DFT results

Task: estimate the HSE06 result for ZnAl₃ZrN₅ [R3m].
Answer: theoretical least direct gap 3.94 eV, density 4.59 g/cm³ and energy above competing phases 24 meV/atom

Task: estimate the HSE06 result for Cu₄HfS₄ [I4̄2m].
Answer: theoretical least direct gap 2.97 eV and theoretical band gap with spin-orbit coupling 2.85 eV

Task: estimate the r2SCAN+U result for CrC2O4 [C2/m].
Answer: theoretical least direct gap 2.26 eV

Task: estimate the HSE06 result for Ba₂Fe₂O₅ [C2].
Answer: theoretical least direct gap 4.18 eV